1. SrCa5Au6 [Cmmm, no. 65]: r2SCAN 5d-projected electron count per Au site in the occupied bands 9.9, occupied Au 5d band center relative to the Fermi level -4.72 eV
2. amorphous tin-oxygen (33.3 at.% Sn and 66.7 at.% O), O vacancy defect (VO), averaged over sites: HSE06 (remark: this method missed its lab check; a learned potential made the glass; only 1 of 6 sites gave a value) vertical transition level (+1 → +2) relative to the valence band maximum 1.52 eV, vertical charge transition level below the CBM, charge +1 to +2 0.89 eV, vertical transition level (+1 → 0) relative to the valence band maximum 2.94 eV, vertical charge transition level below the CBM, charge +1 to 0 -0.53 eV